DFT results

Task: estimate the PBEsol result for CaCoO2 (No. 123) (remark: another spin order may be lower).
Answer: magnetic moment 1.98 μB/formula unit

Task: estimate the r2SCAN result for V2MoCoIr2Si3 (No. 38) (remark: another spin order may be lower).
Answer: total magnetic moment 4.88 μB per formula unit